Computed values

Task: estimate the r2SCAN meta-GGA result for ordered Sn0.125Si0.375Ge0.5 [Cm].
Answer: unit-cell volume (32 atoms) 737.3 Å³

Task: estimate the DFT-LDA result for CdI2-type titanium(IV) telluride.
Answer: volume of the unit cell (3 atoms) 73.06 Å³ and volume per atom 24.35 Å³